Calculated properties

LiTl3Mn2Cl8 (P-3m1) by r²SCAN+U+rVV10 => electron mass (in the ab plane) 1.5 m_e, electron mass (along c) 0.82 m_e
SbPO4 (#63) by r2SCAN => electron mass (along c) 0.45 m_e, electron mass (along a) 1.4 m_e, electron mass (along b) 5.5 m_e
AmTe2O5Br (#139) by r²SCAN+rVV10 => electron mass (in the ab plane) 6.0 m_e
InO (#139) by r2SCAN => electron mass (in the ab plane) 0.27 m_e, electron mass (along c) 0.087 m_e
KLiThSe3 (#63) by r²SCAN+rVV10 => electron mass (along a) 0.56 m_e, electron mass (along b) 0.88 m_e, electron mass (along c) 1.8 m_e
(VO)2(SeO3)2·5H2O (#15) by r²SCAN+U+rVV10 => electron mass (at 26° from the normal to the ab plane) 8.8 m_e
MgFe2SbO6 (#1) by r²SCAN+U => electron mass (at 16° from [1−1−1]) 7.6 m_e, electron mass (at 13° from [11−1]) 9.4 m_e, electron mass (at 3° from [1−11]) 11 m_e
Ba2Cd(OH)6 (P21/c) by r2SCAN => electron mass (along b) 0.41 m_e, electron mass (at 16° from a) 0.42 m_e, electron mass (at 16° from the normal to the ab plane) 0.43 m_e
RbK2VBr6 (#146) by r²SCAN+U+rVV10 => electron mass (in the ab plane) 14 m_e, electron mass (along c) 26 m_e
C12H10F3N3O (#2) by r²SCAN+rVV10 => electron mass (at 2° from [101]) 6.3 m_e, electron mass (at 19° from the normal to the ac plane) 44 m_e
Rb4CeTb3S8 (#166) by r²SCAN+rVV10 => electron mass (in the ab plane) 0.60 m_e, electron mass (along c) 0.74 m_e
LaFePoO6 (#163) by r²SCAN+U => electron mass (in the ab plane) 1.0 m_e, electron mass (along c) 2.9 m_e